| Formula | Space group | Functional | Surface energy [J m⁻²] |
|---|---|---|---|
| (11-23)-oriented ScMoO3 surface | R3c | r2SCAN+U | 1.76 |